DFT results

Task: estimate the rev-vdW-DF2 result for As₂SiWO₈ (space group Pm).
Answer: cell volume (Z = 1) 177.1 Å³

Q: What does DFT-r2SCAN give for Pd₂Si (space group I4/mmm)?
A: The cell volume is 91.86 Å³, the number of formula units Z is 2 and the volume per atom is 15.31 Å³.

Q: What does r2SCAN+rVV10 give for rock salt EuO?
A: The cell volume (Z = 4) is 126.6 Å³ and the volume per atom is 15.82 Å³.

Task: estimate the PET-MAD-S 1.6 (machine-learned potential) result for tetragonal scheelite BiVO4 (space group I41/a).
Answer: cell volume 304.4 Å³ and number of atoms in the cell 24

Task: estimate the DFT-r2SCAN result for BaScAl (space group P4/nmm).
Answer: cell volume 200.0 Å³ and number of formula units Z 2

Task: estimate the Stillinger-Weber (force field) result for ZnCd₄Se₄S (space group I4̄).
Answer: cell volume 521.4 Å³ and number of formula units Z 2

Q: What does DFT-HSE06 give for PtS (space group P42/mmc)?
A: The cell volume (Z = 2) is 74.48 Å³.

Q: What does DFT-r2SCAN give for LaCuSn (space group P6̄m2)?
A: The cell volume (3 atoms) is 76.11 Å³.